{"compound": "Cs3TlCl6", "space_group": "P2_1/c, No. 14", "method": "r2SCAN+rVV10", "average Bader charge of Cs [e]": 0.87, "average Bader charge of Tl [e]": 1.41, "average Bader charge of Cl [e]": -0.67}
{"compound": "CaPdGa6", "space_group": "P4/mmm, No. 123", "method": "r2SCAN meta-GGA", "average Bader charge of Ca [e]": 1.40, "average Bader charge of Pd [e]": -0.94, "average Bader charge of Ga [e]": -0.08}
{"compound": "C15H9BrCl2O", "space_group": "P-1, No. 2", "method": "r2SCAN+rVV10", "average Bader charge of C [e]": 0.06, "average Bader charge of H [e]": 0.09, "average Bader charge of O [e]": -1.19, "average Bader charge of Br [e]": -0.06, "average Bader charge of Cl [e]": -0.21}
{"compound": "CaMgCu2", "space_group": "Pnma, No. 62", "method": "r2SCAN meta-GGA", "average Bader charge of Ca [e]": 1.32, "average Bader charge of Mg [e]": 1.20, "average Bader charge of Cu [e]": -1.26}
{"compound": "Cs2LiIr(CN)6", "space_group": "Fm-3m, No. 225", "method": "r2SCAN meta-GGA", "average Bader charge of Cs [e]": 0.93, "average Bader charge of Li [e]": 0.92, "average Bader charge of Ir [e]": 1.09, "average Bader charge of C [e]": 0.81, "average Bader charge of N [e]": -1.45}
{"compound": "TaVRh2", "space_group": "P4/mmm, No. 123", "method": "r2SCAN meta-GGA", "average Bader charge of Ta [e]": 1.21, "average Bader charge of V [e]": 1.02, "average Bader charge of Rh [e]": -1.11}
{"compound": "La2PtCuSn4", "space_group": "Amm2, No. 38", "method": "r2SCAN meta-GGA", "average Bader charge of La [e]": 1.52, "average Bader charge of Pt [e]": -1.47, "average Bader charge of Cu [e]": -0.47, "average Bader charge of Sn [e]": -0.27}
{"compound": "silicon dioxide", "space_group": "Ia-3d, No. 230", "method": "r2SCAN meta-GGA", "average Bader charge of Si [e]": 3.37, "average Bader charge of O [e]": -1.68}
{"compound": "Ba2PtSi3", "space_group": "Fmmm, No. 69", "method": "r2SCAN meta-GGA", "average Bader charge of Ba [e]": 1.26, "average Bader charge of Pt [e]": -1.51, "average Bader charge of Si [e]": -0.34}
{"compound": "Ca2Y2Zn3", "space_group": "R-3m, No. 166", "method": "r2SCAN meta-GGA", "average Bader charge of Ca [e]": 1.22, "average Bader charge of Y [e]": 1.38, "average Bader charge of Zn [e]": -1.73}
{"compound": "NbSb3(PO4)6", "space_group": "R3", "method": "r2SCAN meta-GGA", "average Bader charge of Nb [e]": 3.01, "average Bader charge of Sb [e]": 2.94, "average Bader charge of P [e]": 3.90, "average Bader charge of O [e]": -1.47}
{"compound": "Mg17InAl11", "space_group": "Cm, No. 8", "method": "r2SCAN meta-GGA", "average Bader charge of Mg [e]": 1.36, "average Bader charge of In [e]": -2.29, "average Bader charge of Al [e]": -1.89}